Formula, Symmetry, Case, Theory, Result
Ba6SnO2, C2/m, (111) surface, r²SCAN+rVV10, work function 2.4 eV
Bi4O7, P-1, "(100) slab, top layer a half-occupied layer of Bi2O2, then BiO2, from the bulk band edges", r²SCAN, E_vac − E_VBM 5.0 eV
Ag2CuC3N3Se2S, Cm, -, r²SCAN, harmonic average of the effective mass of holes over crystal directions 0.670 mₑ; frequency of the highest optical mode at Γ in the computed cell 2202 1/cm; excess enthalpy over a mechanical mixture of Cm CuAg2C3N3S3 and Cm CuAg2C3N3Se3 1.353 meV/atom
defect chalcopyrite Ga2HgS4, I-4, T/K = 600, r²SCAN, phonon frequency below which 50% of the heat is carried for a grain size of 100 nm 36 1/cm; phonon frequency below which 90% of the heat is carried for a grain size of 100 nm 117 1/cm
AuLaBaTe2Se, Cmcm, holes, HSE06+SOC, thermopower S with 1e+18 carriers/cm³ at room temperature 384 μV K⁻¹; thermopower S with 1e+19 carriers/cm³ at room temperature 201 μV K⁻¹; thermopower S with 1e+20 carriers/cm³ at room temperature 89 μV K⁻¹; thermopower S with 1e+21 carriers/cm³ at room temperature 28 μV K⁻¹
CeCdP2O8, I-4m2, -, r²SCAN+rVV10, formation energy per atom -2.7 eV atom⁻¹
CH4CsN3, Pnma, holes, HSE06+SOC, thermopower S with 1e+18 carriers/cm³ at 600 K 730 μV K⁻¹; thermopower S with 1e+19 carriers/cm³ at 600 K 532 μV K⁻¹; thermopower S with 1e+20 carriers/cm³ at 600 K 334 μV K⁻¹; thermopower S with 1e+21 carriers/cm³ at 600 K 146 μV K⁻¹
ZnAuMg2, P4/mmm, -, r²SCAN, average Bader charge of Mg 1.58 e; average Bader charge of Au -1.89 e; average Bader charge of Zn -1.28 e